Computed values

## ScHCl (R-3m), (0001) surface, ending in Cl over Sc
r2SCAN+rVV10 results
work of cleavage: 15.8 meV Å⁻²
azimuthally averaged tensile surface stress: 0.0 N/m

## InBi (P4/nmm), (001) surface, ending in Bi over 2 In
r2SCAN+rVV10 results
work of cleavage: 40.3 meV Å⁻²
azimuthally averaged tensile surface stress: 0.8 N/m

## 1T-VSe2 (P-3m1), (0001) surface, ending in Se over V
r2SCAN+rVV10 results
work of cleavage: 24.1 meV Å⁻²
azimuthally averaged tensile surface stress: 0.2 N/m